First-principles data

With r²SCAN, we obtain for the (010) surface of monoclinic ZnAg₂SiSe₃S (No. 8) (remark: on (010), C next to Zn, H to Se) a r²SCAN barrier height ΔE‡ for dissociating adsorbed CH₄ of 1.70 eV, a kinetic barrier to dissociative adsorption of CH₄ gas with the r2SCAN meta-GGA of 1.578 eV and an ETS for CH₄ dissociation in r2SCAN of 1.58 eV.